rhombohedral Sc3Ga3WO12 (R3), in the Sc3In3WO12 lattice / HSE06 hybrid DFT / theoretical band gap 4.61 eV
tetragonal ordered Ba0.5Sr0.5In (P4/mmm) / rMS-RPBEl / density of states within about 0.2 eV of the Fermi level 0.551 states/eV per atom / mean Fermi velocity 6.070 10⁵ m/s